{"formula": "Zr2Cu3AgGe4", "sg": "C222", "case": "fixed Zr2Cu3AgSi4 cell", "xc": "DFT-r2SCAN", "average DOS within approximately ±0.2 eV of the Fermi level [states/eV per atom]": 0.258}
{"formula": "TaNi6Ga", "sg": "P4/mmm", "xc": "DFT-r2SCAN", "average DOS within approximately ±0.2 eV of the Fermi level [states/eV per atom]": 0.238}
{"formula": "Sn2WSe4Te2", "sg": "P3m1", "xc": "TM", "average DOS within approximately ±0.2 eV of the Fermi level [states/eV per atom]": 0.244}
{"formula": "HfTa5W6", "sg": "Immm", "case": "(001) surface, t_film = 13.7 Å", "xc": "DFT-PBEsol", "average DOS within approximately ±0.2 eV of the Fermi level [states/eV per atom]": 0.925}